Simulation summary

Calculations on RbSnSe2S [P-1] with r2SCAN+rVV10 yield a S_vib(50 K) of 42.0 J/(mol K), a S_vib(100 K) of 93.5 J/(mol K), a S_vib(200 K) of 164.5 J/(mol K), a S_vib(298 K) of 210.5 J/(mol K), a S_vib(600 K) of 295.5 J/(mol K) and a S_vib(1000 K) of 359.0 J/(mol K).
Calculations on beta-hafnium oxide phosphate (Hf2O(PO4)2) with DFT-r2SCAN yield a S_vib(50 K) of 13 J/(mol K), a S_vib(100 K) of 53 J/(mol K), a S_vib(200 K) of 144 J/(mol K), a S_vib(298 K) of 221 J/(mol K), a S_vib(600 K) of 396 J/(mol K) and a S_vib(1000 K) of 547 J/(mol K).
With DFT-r2SCAN, we obtain for Na3BS3 [C2/c] a S_vib(50 K) of 25.9 J/(mol K), a S_vib(100 K) of 74.2 J/(mol K), a S_vib(200 K) of 154.7 J/(mol K), a S_vib(298 K) of 211.4 J/(mol K), a S_vib(600 K) of 323.4 J/(mol K) and a S_vib(1000 K) of 409.5 J/(mol K).
With DFT-r2SCAN, we obtain for calcium metagermanate perovskite (CaGeO3) [Pnma, orthorhombic] a S_vib(50 K) of 2.5 J/(mol K), a S_vib(100 K) of 15.5 J/(mol K), a S_vib(200 K) of 52.0 J/(mol K), a S_vib(298 K) of 86.0 J/(mol K), a S_vib(600 K) of 160.5 J/(mol K) and a S_vib(1000 K) of 221.5 J/(mol K). Measurements on CaGeO3 (triclinic, P-1) find a standard entropy of 87.4 J/(mol K) (298 K).
With r2SCAN+rVV10, we obtain for AlPoBr [P2₁/c, monoclinic] a S_vib(50 K) of 29.7 J/(mol K), a S_vib(100 K) of 60.3 J/(mol K), a S_vib(200 K) of 101.4 J/(mol K), a S_vib(298 K) of 128.4 J/(mol K), a S_vib(600 K) of 178.8 J/(mol K) and a S_vib(1000 K) of 216.6 J/(mol K).
With r2SCAN+U, we obtain for Ni₃TeO₈ [P2, monoclinic] a S_vib(50 K) of 6 J/(mol K), a S_vib(100 K) of 34 J/(mol K), a S_vib(200 K) of 113 J/(mol K), a S_vib(298 K) of 191 J/(mol K), a S_vib(600 K) of 366 J/(mol K) and a S_vib(1000 K) of 511 J/(mol K).
With DFT-r2SCAN, we obtain for NaLa₂OsO₆ [P2₁/c, monoclinic] a S_vib(50 K) of 19 J/(mol K), a S_vib(100 K) of 64 J/(mol K), a S_vib(200 K) of 154 J/(mol K), a S_vib(298 K) of 228 J/(mol K), a S_vib(600 K) of 382 J/(mol K) and a S_vib(1000 K) of 505 J/(mol K).
With DFT-r2SCAN, we obtain for wurtzite-stannite copper zinc tin sulfide (Cu2ZnSnS4) a S_vib(50 K) of 30.4 J/(mol K), a S_vib(100 K) of 87.2 J/(mol K), a S_vib(200 K) of 184.0 J/(mol K), a S_vib(298 K) of 253.6 J/(mol K), a S_vib(600 K) of 385.6 J/(mol K) and a S_vib(1000 K) of 486.4 J/(mol K).
With DFT-r2SCAN, we obtain for zinc-blende AlAs [F-43m] a S_vib(50 K) of 4.4 J/(mol K), a S_vib(100 K) of 15.2 J/(mol K), a S_vib(200 K) of 36.6 J/(mol K), a S_vib(298 K) of 53.0 J/(mol K), a S_vib(600 K) of 85.6 J/(mol K) and a S_vib(1000 K) of 110.6 J/(mol K). Experimentally, it has a standard entropy of 60.2 J/(mol K) (cubic, 298 K).
Calculations on Pb₃ZrTi₂O₉ [Cm, monoclinic] with DFT-r2SCAN yield a S_vib(50 K) of 52 J/(mol K), a S_vib(100 K) of 132 J/(mol K), a S_vib(200 K) of 274 J/(mol K), a S_vib(298 K) of 387 J/(mol K), a S_vib(600 K) of 621 J/(mol K) and a S_vib(1000 K) of 806 J/(mol K).
With DFT-r2SCAN, we obtain for Ti2Rh6B [Fm-3m] a S_vib(50 K) of 15.3 J/(mol K), a S_vib(100 K) of 72.0 J/(mol K), a S_vib(200 K) of 178.2 J/(mol K), a S_vib(298 K) of 253.8 J/(mol K), a S_vib(600 K) of 400.5 J/(mol K) and a S_vib(1000 K) of 512.1 J/(mol K).
Calculations on Ba3NiON2 [P4/mmm] with DFT-r2SCAN yield a S_vib(50 K) of 32.2 J/(mol K), a S_vib(100 K) of 89.6 J/(mol K), a S_vib(200 K) of 177.8 J/(mol K), a S_vib(298 K) of 237.3 J/(mol K), a S_vib(600 K) of 351.4 J/(mol K) and a S_vib(1000 K) of 438.9 J/(mol K).